cubic perovskite cesium calcium bromide by PET-OMat-S+D3(BJ) (machine-learned potential) -> cell volume V (Z = 1) 184.0 Å³, volume per atom 36.80 Å³
Zn2SeTe (space group P-6m2) by PBE -> unit cell volume 87.45 Å³, number of formula units Z 1
GaIn3P3As (space group Pm) by MACE-MPA-0+D3(BJ) (machine-learned potential) -> conventional cell volume 201.1 Å³, number of atoms in the cell 8
Bi8Te3S9 (space group Pm) by rVV10 -> cell volume (20 atoms) 573.8 Å³
AlAgLi2 (space group F-43m) by PBEsol -> cell volume V 241.2 Å³, number of formula units Z 4
β-sodium aluminate by PBE -> cell volume V (16 atoms) 204.0 Å³
Sc2MgS4 (space group Fd-3m) by r2SCAN -> cell volume V (Z = 8) 1213 Å³
Tc2Pt2B (space group P3m1) by r2SCANh -> unit cell volume (5 atoms) 65.05 Å³, volume per atom 13.01 Å³